| Crystal | Symmetry | Functional | Remark | Result |
|---|---|---|---|---|
| HgCd4S3Se2 | R3m | DFT-PBEsol | - | unit cell volume (hexagonal axes, 30 atoms) 789.8 Å³ |
| NiSi2O5 | Pbam | r2SCAN+U | - | unit cell volume (16 atoms) 176.3 Å³ |
| Nb2Mn | I4/mcm | HISS | - | unit cell volume 209.6 Å³; number of formula units Z 4 |
| Co3O4 | Fd-3m | BEEF-vdW | - | cell volume V (Z = 8) 543.8 Å³; volume per atom 9.710 Å³ |
| NaMn4As3 | P4/mmm | DFT (r2SCAN) | - | unit cell volume 165.9 Å³; number of formula units Z 1 |
| Ce3ZrO8 | Pm-3m | SevenNet-l3i5 (machine-learned potential) | - | unit cell volume 156.2 Å³; number of atoms in the cell 12 |
| BaRuFeO6 | P312 | DFT (r2SCAN) | doubtful | unit cell volume (9 atoms) 127.9 Å³; volume per atom 14.21 Å³ |
| Sr5Bi2O2 | P4/mmm | r2SCAN+rVV10 | - | cell volume 256.7 Å³; number of atoms in the cell 9 |
| LaScInN3 | P2/m | DFT (r2SCAN) | - | conventional cell volume (12 atoms) 172.0 Å³ |
| TiTa5Ni2 | P-4m2 | vdW-DF3-opt1 | - | conventional cell volume 125.9 Å³; number of atoms in the cell 8 |
| CuInNO | Pmc21 | MACE-MPA-0 (machine-learned potential) | - | volume of the unit cell (8 atoms) 111.0 Å³ |
| ordered Na0.5Li0.5InTe2 | I-4 | HSE06+D3 | - | volume of the conventional unit cell 535.7 Å³; number of atoms in the cell 16 |
| Zr2IrGe | P2_1/m | DFT (r2SCAN) | - | volume of the unit cell (Z = 2) 153.7 Å³ |
| Si9Ge3N16 | P1 | DFT (r2SCAN) | - | unit-cell volume (28 atoms) 305.4 Å³ |
| Li2Ga5 | P4/mbm | DFT-PBEsol | - | unit cell volume 229.8 Å³; number of formula units Z 2 |
| LiGa2Al2 | Cmmm | DFT (r2SCAN) | - | unit-cell volume (20 atoms) 320.0 Å³ |
| GeSc2HfO6 | P-6m2 | vdW-DF3-opt1 | - | volume of the unit cell 125.3 Å³; number of formula units Z 1; volume per atom 12.53 Å³ |
| Sn3GeSi6 | R3m | DFT (r2SCAN) | - | unit cell volume (hexagonal axes) 735.8 Å³; number of formula units Z 3 |
| brucite magnesium hydroxide | P-3m1 | r2SCAN+rVV10 | - | cell volume V (5 atoms) 39.00 Å³ |
| LaO2 | Fm-3m | DFT-PBEsol | - | conventional cell volume (12 atoms) 182.8 Å³ |
| AlSc2N3 | P-3m1 | DFT-PBE | - | unit-cell volume 62.91 Å³; number of formula units Z 1 |
| Ba3Se | R-3m | hybrid DFT (HSE06) | - | volume of the unit cell (hexagonal axes, Z = 3) 646.2 Å³; volume per atom 53.85 Å³ |
| tetragonal PTO | - | r2SCAN+rVV10 | - | unit cell volume 62.19 Å³; number of atoms in the cell 5; volume per atom 12.44 Å³ |
| SrYGaTe4 | P-31m | DFT (r2SCAN) | - | unit cell volume 1584 Å³; number of formula units Z 6 |
| Ho2Si2O7 | Pnma | DFT (r2SCAN) | - | unit cell volume 551.3 Å³; number of atoms in the cell 44 |
| manganese niobate (MnNb2O6) | P4_2/mnm | DFT (r2SCAN) | - | cell volume V (18 atoms) 210.4 Å³; volume per atom 11.69 Å³ |
| zinc-blende CdSe | F-43m | r2SCAN+rVV10 | - | unit cell volume (8 atoms) 227.1 Å³ |
| SrPdGe3 | I4mm | DFT (r2SCAN) | - | conventional cell volume (Z = 2) 206.6 Å³; volume per atom 20.66 Å³ |
| CsBaAu3H6 | R3 | DFT (r2SCAN) | - | unit cell volume (hexagonal axes, 33 atoms) 757.7 Å³; volume per atom 22.96 Å³ |
| Ga2SiSe | Fdd2 | DFT (r2SCAN) | - | cell volume (Z = 8) 740.2 Å³ |
| potassium fluoride (KF) | Fm-3m | LAK | - | unit-cell volume 147.6 Å³; number of formula units Z 4; volume per atom 18.45 Å³ |
| NdMn6Ge6 | P6/mmm | DFT (r2SCAN) | - | unit cell volume 194.1 Å³; number of formula units Z 1; volume per atom 14.93 Å³ |